Calculated properties

Ir2Rh4Al3Ga3 [Pmmm, #47], +1.6% axial strain in the [100] direction / HSE (remark: doubtful: the average over energy may be far from the value at the Fermi level itself, and can even change the other way) / mean density of states in a window of roughly ±0.4 eV centred on EF 0.237 states/eV per atom
Sr2RhPt3As4 [P-4m2, #115] / r²SCAN / N(EF) including spin-orbit coupling 0.55 per eV per atom
GaAl3P3Sb [Cm], at 1 GPa / GGA-PBEsol / lowest optical phonon frequency at Γ (imaginary shown as negative) 52.45 cm⁻¹
Ag2Cr2O7 [P-1, #2], free carriers (electrons) / r²SCAN with spin–orbit coupling (remark: The undoped crystal's own electrons and holes change the coefficient by 10 μV/K or more up to 10¹⁸ per cm³ at 900 K, and the second set's often at heavier doping and lower temperature too. Those values hang on the gap, and on giving electrons and holes the same relaxation time. r2SCAN usually makes a gap too narrow. HSE06 gives these bands a gap of 2.42 eV; The electrons are so heavy that they may hop rather than move in bands, which the calculation assumes) / Seebeck coefficient S at T = 600 K and doping concentration 1e+18 cm⁻³ -790 uV/K / Seebeck coefficient S at T = 600 K and doping concentration 1e+19 cm⁻³ -592 uV/K / Seebeck coefficient S at T = 600 K and doping concentration 1e+20 cm⁻³ -393 uV/K / Seebeck coefficient S at T = 600 K and doping concentration 1e+21 cm⁻³ -194 uV/K